Computed values

With DFT-HSE06, we obtain for Sr₂MnIrO₆ (space group I4/m) a calculated E_g (direct) of 1.04 eV.